| Crystal | Space group | Case | Method | Remark | Result |
|---|---|---|---|---|---|
| Sc2SeS2 | Immm | native S interstitial | HSE06 | further charges may be stable | transition level above valence band (0/-1) 2.11 eV; transition level below conduction band (0/-1) 0.02 eV |
| DyVO4 | I41/a | at 600 kelvin | r2SCAN | - | lattice thermal conductivity 3.6 W/(m K); isotopically pure lattice thermal conductivity 3.6 W/(m K); lattice thermal conductivity in 100 nm grains 2.9 W/(m K); lattice thermal diffusivity 1.1 mm²/s; isochoric heat capacity 3.22 MJ/(m³ K); heat capacity weighted anharmonic linewidth percent of frequency 3.6 |